When Cs2CoSiO4 (space group Cmc21) is calculated with r2SCAN+U, the maximum local moment m_max is 2.47 Bohr magnetons, the saturation magnetisation μ_0M_s is 0.00 T and the FM stabilisation energy against the most favourable competing order is -2 meV per magnetic atom.
We ran r2SCAN+U on Y24Cu7FeO48 (space group P-1) (remark: the magnetic order is undecided) and found that its maximum local moment m_max is 2.60 Bohr magnetons, its saturation magnetisation μ_0M_s is 0.03 T and its FM stabilisation energy against the most favourable competing order is 0.0 meV per magnetic atom.
We ran r²SCAN on Cr7N (space group C2/m) and found that its maximum local moment m_max is 2.60 Bohr magnetons, its saturation magnetisation μ_0M_s is 0.00 T and its magnitude of the spin polarisation of the Fermi-level density of states is 0.00 %.
When MoBr3 (space group P63/mcm) is calculated with r2SCAN+U+rVV10, the maximum local moment m_max is 2.25 Bohr magnetons, the saturation magnetisation μ_0M_s is 0.00 T and the FM stabilisation energy against the most favourable competing order is -128 meV per magnetic atom.
When LiMnVO4 (space group P4122) is calculated with r2SCAN+U, the maximum local moment m_max is 4.12 Bohr magnetons, the saturation magnetisation μ_0M_s is 0.00 T and the FM stabilisation energy against the most favourable competing order is -14 meV per magnetic atom.
We ran r²SCAN on Ba8PtO2 (space group C2/m) and found that its maximum local moment m_max is 0.03 Bohr magnetons, its saturation magnetisation μ_0M_s is 0.02 T and its magnitude of the spin polarisation of the Fermi-level density of states is 11 %.
When AcO (space group P3m1) is calculated with r2SCAN+rVV10 (remark: the magnetic order is undecided), the maximum local moment m_max is 0.18 Bohr magnetons, the saturation magnetisation μ_0M_s is 0.02 T and the magnitude of the spin polarisation of the Fermi-level density of states is 31 %.
We ran r²SCAN on YZr4O9 (space group P1) (remark: the magnetic order is undecided) and found that its maximum local moment m_max is 0.16 Bohr magnetons, its saturation magnetisation μ_0M_s is 0.07 T and its FM stabilisation energy against the most favourable competing order is 0.0 meV per magnetic atom.